Simulation summary

We ran r2SCAN+rVV10 on C₃₈H₃₀N₂O₂ (space group P-1) and found that its electrons per atom (filled shells, N 2p) is 3.2 and its band centre from the valence band top (filled shells, N 2p) is -4.50 eV.